1. AlAsO4 [Cmcm]: DFT-PBEsol conventional cell volume (Z = 4) 253.6 Å³
2. CuF [F-43m]: revPBE+D3 conventional cell volume (8 atoms) 114.0 Å³